neodymium oxytungstate (space group P212121) by r²SCAN → Miller's rule coefficient Δ 0.002 pm/V